Formula & Space group & Theory & Result \\
\hline
GdYbRh2B2N2 & P4mm & r²SCAN & V$_{zz}$(Gd) -19.2 ×10²¹ V/m²; EFG asymmetry (Gd) 0.00; magnitude of e²qQ/h at the Gd site 590 MHz; position of the highest-frequency peak in the gadolinium NQR spectrum 295 MHz; V$_{zz}$(Rh) 17.1 ×10²¹ V/m²; EFG asymmetry (Rh) 0.04 \\
hexagonal K$_4$NaAuP$_2$ & P6$_3$/mmc, hexagonal & r2SCAN+rVV10 & V$_{zz}$(Na) 0.81 ×10²¹ V/m²; EFG asymmetry (Na) 0.00; magnitude of e²qQ/h at the Na site 2.02 MHz; position of the highest-frequency peak in the sodium NQR spectrum 1.01 MHz; V$_{zz}$(P) 2.43 ×10²¹ V/m²; EFG asymmetry (P) 0.00 \\
triclinic (NH$_4$)$_2$Zn$_5$(HPO$_3$)$_6$·4H$_2$O & P$\bar{1}$, triclinic & r2SCAN+rVV10 & V$_{zz}$(N) 0.38 ×10²¹ V/m²; EFG asymmetry (N) 0.71; magnitude of e²qQ/h at the N site 0.189 MHz; position of the highest-frequency peak in the nitrogen NQR spectrum 0.175 MHz \\
tetragonal BaAgAu$_2$Ga & I$\bar{4}$m2, tetragonal & r²SCAN & V$_{zz}$(Ba) 4.58 ×10²¹ V/m²; EFG asymmetry (Ba) 0.00; magnitude of e²qQ/h at the Ba site 26.2 MHz; position of the highest-frequency peak in the barium NQR spectrum 13.1 MHz; V$_{zz}$(Ag) 3.05 ×10²¹ V/m²; EFG asymmetry (Ag) 0.00 \\
orthorhombic Zr$_2$AgIn$_5$ & Pbam, orthorhombic & r²SCAN & V$_{zz}$(Ag) 5.15 ×10²¹ V/m²; EFG asymmetry (Ag) 0.08 \\
trigonal CsRuInH$_6$ & P312, trigonal & r²SCAN & V$_{zz}$(H) 1.10 ×10²¹ V/m²; EFG asymmetry (H) 0.23; magnitude of e²qQ/h at the H site 0.076 MHz; position of the highest-frequency peak in the hydrogen NQR spectrum 0.062 MHz \\
orthorhombic ordered Ba$_{0.5}$Ca$_{0.5}$ZrO$_3$ & Imm2, orthorhombic & r²SCAN & V$_{zz}$(Ba) -9.25 ×10²¹ V/m²; EFG asymmetry (Ba) 0.43; magnitude of e²qQ/h at the Ba site 52.8 MHz; position of the highest-frequency peak in the barium NQR spectrum 27.2 MHz; V$_{zz}$(Ca) -1.11 ×10²¹ V/m²; EFG asymmetry (Ca) 0.23 \\
Pu2C3-type lanthanum sesquicarbide & - & r²SCAN & V$_{zz}$(La) -8.88 ×10²¹ V/m²; EFG asymmetry (La) 0.00; magnitude of e²qQ/h at the La site 44.2 MHz; position of the highest-frequency peak in the lanthanum NQR spectrum 9.48 MHz; V$_{zz}$(C) -4.67 ×10²¹ V/m²; EFG asymmetry (C) 0.14 \\